Simulation summary

Q: What does r²SCAN and PBEsol+U give for Cu₄FeGe₂S₇ [C2, #5]?
A: The maximum squared thickness-shear coupling factor is 0.0 %, the thin-film piezo coefficient e31f (max.) is 0.05 C m⁻² and the largest piezoelectric energy harvesting (PEH) figure of merit is 0.02 GPa.

Task: estimate the r²SCAN result for LiN₃Si₂ [Cmc2₁, #36].
Answer: maximum squared thickness-shear coupling factor 2.3 %, thin-film piezo coefficient e31f (max.) 0.63 C m⁻² and largest piezoelectric energy harvesting (PEH) figure of merit 4.6 GPa

Q: What does r²SCAN+rVV10 and r²SCAN give for AlAsGa₂Te₃ [Cm, #8]?
A: The maximum squared thickness-shear coupling factor is 0.9 %, the thin-film piezo coefficient e31f (max.) is 0.12 C m⁻² and the largest piezoelectric energy harvesting (PEH) figure of merit is 0.12 GPa.

Q: What does r²SCAN+rVV10 and r²SCAN give for ordered CdSe₀.₅S₀.₅ [P4̄m2, #115]?
A: The maximum squared thickness-shear coupling factor is 3.8 %, the thin-film piezo coefficient e31f (max.) is 0.31 C m⁻² and the largest piezoelectric energy harvesting (PEH) figure of merit is 1.2 GPa.

Task: estimate the r²SCAN result for BaO₃Pd [P6₃mc, #186].
Answer: maximum squared thickness-shear coupling factor 6.8 %, thin-film piezo coefficient e31f (max.) 0.74 C m⁻² and largest piezoelectric energy harvesting (PEH) figure of merit 2.7 GPa

Q: What does r²SCAN+U and HSE06 give for Ni₂O₆PdTi [R3, #146]?
A: The maximum squared thickness-shear coupling factor is 6.5 %, the thin-film piezo coefficient e31f (max.) is 1.27 C m⁻² and the largest piezoelectric energy harvesting (PEH) figure of merit is 7.5 GPa.

Task: estimate the r²SCAN result for chalcopyrite-type BeP₂Si.
Answer: maximum squared thickness-shear coupling factor 0.4 %, thin-film piezo coefficient e31f (max.) 0.18 C m⁻² and largest piezoelectric energy harvesting (PEH) figure of merit 0.4 GPa

Q: What does r²SCAN give for ILi₆PS₅ [Cc, #9]?
A: The maximum squared thickness-shear coupling factor is 6.8 %, the thin-film piezo coefficient e31f (max.) is 0.33 C m⁻² and the largest piezoelectric energy harvesting (PEH) figure of merit is 1.5 GPa.

Q: What does r²SCAN and PBEsol+U give for Cr4Se3S3 [R3]?
A: The maximum squared thickness-shear coupling factor is 0.1 %, the thin-film piezo coefficient e31f (max.) is 0.14 C m⁻² and the largest piezoelectric energy harvesting (PEH) figure of merit is 0.1 GPa.

Task: estimate the r²SCAN result for ullmannite-type IrSbSe.
Answer: maximum squared thickness-shear coupling factor 0.1 %, thin-film piezo coefficient e31f (max.) 0.11 C m⁻² and largest piezoelectric energy harvesting (PEH) figure of merit 0.1 GPa

Q: What does r²SCAN+rVV10 and r²SCAN give for ordered Cd₀.₅Zn₀.₅Te [I4̄2d, #122]?
A: The maximum squared thickness-shear coupling factor is 0.1 %, the thin-film piezo coefficient e31f (max.) is 0.04 C m⁻² and the largest piezoelectric energy harvesting (PEH) figure of merit is 0 GPa.

Q: What does r²SCAN+rVV10 and r²SCAN give for Al₂Cu₂STe₃ [C2, #5]?
A: The maximum squared thickness-shear coupling factor is 0.1 %, the thin-film piezo coefficient e31f (max.) is 0.05 C m⁻² and the largest piezoelectric energy harvesting (PEH) figure of merit is 0 GPa.